Calculated properties

With r2SCAN, we obtain for monoclinic Cs2Rb2RhO4 (C2/m) a magnitude of e²qQ/h at the Rb site of 27.4 MHz, a highest Rb NQR frequency of 13.9 MHz, an EFG Vzz (Rh) of 12.1 ×10²¹ V/m², a Rh quadrupolar asymmetry parameter ηQ of 0.01, an EFG Vzz (O) of -7.26 ×10²¹ V/m² and an O quadrupolar asymmetry parameter ηQ of 0.12. Calculations on monoclinic Ba2ZnSi2S7 (C2/c) with r2SCAN+rVV10 yield a magnitude of e²qQ/h at the Zn site of 7.54 MHz, a highest Zn NQR frequency of 2.17 MHz, an EFG Vzz (Si) of 3.32 ×10²¹ V/m² and a Si quadrupolar asymmetry parameter ηQ of 0.64.